At the r2SCAN level, monoclinic GdCd4O(BO3)3 in Cm shows an effective mass of holes in the b direction of 2.0 mₑ, a hole effective mass at 29° from the normal to the ab plane of 2.4 mₑ and a hole eff. mass (7° from [10−1]) of 9.7 mₑ.